Calculated properties

La2OsAl3 [R-3m] by r²SCAN -> unit cell volume (hexagonal axes, 18 atoms) 373.3 Å³
GeMo [P2₁3] by GGA-PBEsol -> unit cell volume 120.7 Å³, number of formula units Z 4
C₂FeGd₂ [C2/m] by r²SCAN -> unit cell volume 324.4 Å³, number of formula units Z 4, volume per atom 16.22 Å³
potassium trimolybdate [C2/c] by PBE+D3 -> unit cell volume (Z = 4) 985.2 Å³, volume per atom 16.42 Å³
Ba₃In₂P₄ [C2/m] by r²SCAN -> unit cell volume (18 atoms) 539.7 Å³
AuBa₄Pt₂Zn [P6̄m2] by GGA-PBEsol -> unit cell volume (Z = 1) 298.4 Å³
PtSbAs [Pnma] by r²SCAN -> unit cell volume (12 atoms) 264.7 Å³
sodium niobate [P4mm] by GGA-PBEsol -> unit cell volume (5 atoms) 61.74 Å³, volume per atom 12.35 Å³
Fe₁₃PdPr₆ [I4/mcm] by r²SCAN -> unit cell volume (80 atoms) 1510 Å³
GeMg₆Sn₂ [P3̄m1] by r²SCAN -> unit cell volume (Z = 1) 219.1 Å³, volume per atom 24.34 Å³
CuRuSc₄ [P4/mmm] by r²SCAN -> unit cell volume (Z = 1) 120.4 Å³
ordered W₀.₅Mo₀.₅GeSi [Amm2] by OFR2 -> unit cell volume (12 atoms) 169.6 Å³
WMoTe4 [P21/m] by PBE+D3(BJ) -> unit cell volume 293.3 Å³, number of formula units Z 2
InZnZr₆ [Pm3̄] by GGA-PBEsol -> unit cell volume 166.2 Å³, number of atoms in the cell 8
PrNi3 [R-3m] by r²SCAN -> unit cell volume (hexagonal axes) 539.3 Å³, number of atoms in the cell 36, volume per atom 14.98 Å³
Ba₃O₉W₂ [R3̄c] by LDA -> unit cell volume (hexagonal axes, Z = 6) 1181 Å³
KSnF3 [Imm2] by r²SCAN -> unit cell volume 188.6 Å³, number of atoms in the cell 10, volume per atom 18.86 Å³
Ag₄Se₄Si [P4̄3m] by r²SCAN -> unit cell volume (Z = 1) 210.4 Å³, volume per atom 23.38 Å³
AgCu₃ [Pmmn] by HSE06 -> unit cell volume (8 atoms) 108.1 Å³
Ag₄InLa [Cmmm] by PET-OMat-S (machine-learned potential) -> unit cell volume 270.2 Å³, number of atoms in the cell 12
InSnSe2 [R-3m] by r2SCAN+rVV10 -> unit cell volume (hexagonal axes) 308.8 Å³, number of atoms in the cell 12
AsW [I4₁md] by MACE-MPA-0 (machine-learned potential) -> unit cell volume 128.2 Å³, number of atoms in the cell 8
IPSr₂ [R3̄m] by LDA -> unit cell volume (hexagonal axes, Z = 3) 385.6 Å³
Li7Ge2O6F3 [Cmc21] by r2SCANh -> unit cell volume 589.7 Å³, number of formula units Z 4
Ca₂H₈Hf [P3̄m1] by r²SCAN -> unit cell volume (Z = 1) 97.79 Å³
Cu₂La [P6/mmm] by GGA-PBE -> unit cell volume 62.97 Å³, number of formula units Z 1
Sn₂Te₃ [R3̄m] by rVV10 -> unit cell volume (hexagonal axes) 1012 Å³, number of atoms in the cell 30
Co₃Ni₂Y [Cmmm] by MACE-MPA-0 (machine-learned potential) -> unit cell volume (12 atoms) 165.9 Å³
zinc-blende ZnS [F4̄3m] by HSE06 -> unit cell volume (Z = 4) 159.8 Å³
CaLiP [P6₃/mmc] by TPSS -> unit cell volume (Z = 2) 115.4 Å³
MgCdTe2 [I-42d] by SevenNet-l3i5 (machine-learned potential) -> unit cell volume 566.6 Å³, number of atoms in the cell 16, volume per atom 35.41 Å³
nickel oxide [R3̄m] by GGA-PBEsol -> unit cell volume (hexagonal axes, Z = 3) 52.45 Å³